Computed values

With r²SCAN, we obtain for tetragonal Pr2Fe2O3S2 (I4/mmm) a unit cell volume (18 atoms) of 288.2 Å³.
Calculations on orthorhombic Zr3Pd3GeSi2 (Imm2) with GGA-PBEsol yield a unit-cell volume (18 atoms) of 332.8 Å³.
With r²SCAN, we obtain for orthorhombic Fe4NiAl5 (Pmmm) a volume of the unit cell (Z = 1) of 124.4 Å³.
With MACE-MPA-0 (machine-learned potential), we obtain for In4NAs3 (Amm2) a unit cell volume (16 atoms) of 409.0 Å³.
With r²SCAN, we obtain for tetragonal Zr2N (P42/mnm) a cell volume V (6 atoms) of 96.84 Å³.
Calculations on tetragonal YLuAl2O6 (I-42m) with SevenNet-l3i5 (machine-learned potential) yield a unit cell volume of 203.0 Å³, a number of formula units Z of 2 and a volume per atom of 10.15 Å³.
With r²SCAN, we obtain for orthorhombic SrNiAl3 (Pnma) a volume of the conventional unit cell of 380.6 Å³ and a number of atoms in the cell of 20.
With GGA-PBEsol, we obtain for zinc-blende TiC (F-43m) a unit-cell volume (Z = 4) of 103.0 Å³.
Calculations on orthorhombic Ca5In2Sb6 (Pbam) with r²SCAN yield a volume of the unit cell (26 atoms) of 801.1 Å³.
Calculations on tetragonal BaSr2MgAg2 (I4mm) with HSE06 yield a cell volume (24 atoms) of 831.2 Å³.
With SG4, we obtain for trigonal TaTiSi2C4 (P3m1) a volume of the unit cell of 94.83 Å³, a number of formula units Z of 1 and a volume per atom of 11.85 Å³.
Calculations on tetragonal MgPd5Al4 (P4/mmm) with SevenNet-0 (machine-learned potential) yield a unit cell volume (10 atoms) of 149.6 Å³.
Calculations on PbTi2O6 (C2/m) with r²SCAN yield a conventional cell volume of 217.1 Å³, a number of formula units Z of 2 and a volume per atom of 12.06 Å³.
With GGA-PBE, we obtain for MgCu2Te2 (P-4m2) a cell volume (Z = 1) of 122.2 Å³.
With r²SCAN, we obtain for tetragonal ZrMnRh2 (P4/mmm) a unit cell volume (Z = 1) of 63.48 Å³.
With GAM, we obtain for tetragonal WPtNi (P4/nmm) a volume of the conventional unit cell of 85.44 Å³, a number of formula units Z of 2 and a volume per atom of 14.24 Å³.
With r²SCAN, we obtain for orthorhombic BiHf15N8 (Imm2) a cell volume V of 753.6 Å³, a number of formula units Z of 2 and a volume per atom of 15.70 Å³.
With r2SCAN+SOC, we obtain for In3Ga2N4As (R3m) a cell volume V (hexagonal axes) of 479.8 Å³ and a number of atoms in the cell of 30.
With GGA-PBEsol, we obtain for NaTiTaS4 (P2/m) a volume of the unit cell (7 atoms) of 137.9 Å³.
With r²SCAN, we obtain for tetragonal Hf3Co4CuB2 (P4/mbm) a conventional cell volume of 250.0 Å³ and a number of formula units Z of 2.
Calculations on tetragonal MgLa2CoCu (P4/mmm) with AM05 yield a unit cell volume (Z = 1) of 124.7 Å³.
With SevenNet-l3i5 (machine-learned potential), we obtain for tetragonal Bi2RuVO6 (P4/mmm) a cell volume V (10 atoms) of 123.8 Å³.
Calculations on triclinic TaV3Co4Ge4 (P-1) with r²SCAN yield a volume of the conventional unit cell (24 atoms) of 309.5 Å³ and a volume per atom of 12.90 Å³.
Calculations on C18H12ClN3O3 (P-1) with SevenNet-0+D3(BJ) (machine-learned potential) yield a unit cell volume (74 atoms) of 726.9 Å³ and a volume per atom of 9.823 Å³.
Calculations on monoclinic ZnSb2F8 (C2/m) with r2SCAN+rVV10 yield a unit cell volume of 310.6 Å³ and a number of formula units Z of 2.
Calculations on FeB-type YNi (Pnma) with GGA-PBEsol yield a unit cell volume (8 atoms) of 154.7 Å³ and a volume per atom of 19.34 Å³.
Calculations on rhombohedral Fe3O2(O2)3 (R-3m) with HSE06 yield a cell volume (hexagonal axes, Z = 3) of 356.7 Å³.
Calculations on monoclinic Au3Ag2In2Sb3 (Pm) with SevenNet-l3i5 (machine-learned potential) (remark: doubtful: it relaxed to a cell whose proportions differ from the given one's by over 8%) yield a conventional cell volume of 237.9 Å³, a number of atoms in the cell of 10 and a volume per atom of 23.79 Å³.
Calculations on orthorhombic GaAlPSb (Pmm2) with rev-vdW-DF2 yield a volume of the conventional unit cell of 99.32 Å³ and a number of formula units Z of 1.
With GGA-PBEsol, we obtain for Fe2MnGeN (I4/mcm) (remark: not the ground state) a volume of the unit cell (Z = 4) of 200.7 Å³ and a volume per atom of 10.03 Å³.
Calculations on Zr2Ir2CoNiAl2 (P-4m2) with GAM yield a cell volume of 122.3 Å³ and a number of atoms in the cell of 8.
With GGA-PBEsol, we obtain for orthorhombic In2SiSTe2 (Fmm2) a unit-cell volume (24 atoms) of 657.5 Å³ and a volume per atom of 27.40 Å³.